amorphous Ge₁₀Se₅₄Te₃₆ / r²SCAN+rVV10 (remark: a learned potential made the glass) / mass per unit volume: 4.872 g/cm^3 / modulus of elasticity in tension: 15.635 GPa / average coordination number Z: 2.317 / average bond length: 2.539 Å / energy of formation from the elements: 0.011 eV per atom
LaYIr₂Al [Imm2, orthorhombic], 193Ir Mössbauer spectroscopy / r²SCAN / chemical isomer shift of Ir relative to iridium metal: 1.39 mm/s